Computed values

In [Cmce] was studied in PET-MAD-S 1.6 (machine-learned potential), where its lowest zone-centre optic mode frequency (negative when imaginary) equals 44.64 cm^-1.

L10 AuCu ((001) biaxial strain, ε∥ = +1.5%, ε⊥ = 0) was studied in EAM (force field), where its lowest zone-centre optic mode frequency (negative when imaginary) equals 133.4 cm^-1.

Within EAM (force field), α-Zr [P63/mmc] is found to have a lowest zone-centre optic mode frequency (negative when imaginary) of 86.94 cm^-1.

hexagonal close-packed Mg (biaxial ε∥ = +3%, (10-10) plane) was studied in PET-OMAD-S (machine-learned potential), where its lowest zone-centre optic mode frequency (negative when imaginary) equals 119.6 cm^-1.